r2SCAN predicts that Ac<sub>6</sub>WO<sub>12</sub> in No. 148 has an E<sub>hull</sub> of 11 meV/atom, a crystal binding energy relative to isolated atoms of 6.76 eV atom⁻¹, a density ρ of 8.62 g/cm³ and a formation energy with SOC of -3.425 eV atom⁻¹.